Calculated properties

| formula | symmetry | functional | thermodynamic Grüneisen parameter at 300 K computed with a machine-learned interatomic potential |
|---|---|---|---|
| Nd2Si2O7 (neodymium pyrosilicate) | C2/m | PET-OMat, quasi-harmonic to first order (on a structure that the potential relaxed and DFT didn't) | 0.30 |